First-principles data

According to PET-MAD-S 1.6 (machine-learned potential), YLuCl5F (I4mm) has a conventional cell volume of 517.9 Å³ and a number of formula units Z of 2. At the HSE06+D3 level, Sb2S2BrCl (Pmn2_1, orthorhombic) shows a unit cell volume of 295.2 Å³ and a number of formula units Z of 2.